Calculated properties

[r²SCAN] Li2NiAl8 in P4/mmm: hyperbolic bandwidth = 0.00 eV, mean imaginary dielectric constant ε₂ due to interband transitions at wavelengths of 800 to 2500 nm = 57